First-principles data

Q: What does DFT-LDA give for monoclinic AlNbO4 (C2/m)?
A: The unit cell volume is 273.4 Å³ and the number of atoms in the cell is 24.

Task: estimate the SevenNet-l3i5+D3(BJ) (machine-learned potential) result for tetragonal MgCdS2 (I-42d).
Answer: conventional cell volume 377.7 Å³ and number of formula units Z 4

Q: What does r2SCAN+rVV10 give for tetragonal Y2ScSb2 (P4/mbm)?
A: The cell volume V is 264.7 Å³ and the number of atoms in the cell is 10.

Q: What does MACE-MPA-0 (machine-learned potential) give for LuNi2Si2 (I4/mmm)?
A: The volume of the unit cell is 146.9 Å³ and the number of formula units Z is 2.

Task: estimate the PET-OMat-S (machine-learned potential) result for In9GaPb2 (P4/mmm) (remark: doubtful: it relaxed to a cell whose proportions differ from the given one's by over 8%).
Answer: volume of the conventional unit cell (12 atoms) 332.0 Å³ and volume per atom 27.67 Å³

Task: estimate the r2SCAN+U result for rhombohedral ZnMnF6 (R-3).
Answer: volume of the unit cell (hexagonal axes) 280.6 Å³ and number of atoms in the cell 24

Q: What does r2SCAN meta-GGA give for GeSi3 (P3m1)?
A: The unit cell volume is 82.72 Å³, the number of formula units Z is 1 and the volume per atom is 20.68 Å³.

Task: estimate the r2SCAN meta-GGA result for Fr2K(CO3)2 (C2/m).
Answer: unit-cell volume 414.0 Å³ and number of formula units Z 2

Task: estimate the WC result for cubic BaIn3 (Pm-3m).
Answer: unit cell volume 120.6 Å³ and number of formula units Z 1

Task: estimate the DFT-LDA result for hexagonal Zr2CSb (P6_3/mmc).
Answer: conventional cell volume (8 atoms) 137.4 Å³

Q: What does r2SCAN meta-GGA give for monoclinic Y4Sc3GaC4O4 (Pm)?
A: The unit cell volume is 240.8 Å³ and the number of atoms in the cell is 16.

Q: What does LAK give for tetragonal SrMoO4?
A: The unit cell volume (24 atoms) is 356.6 Å³.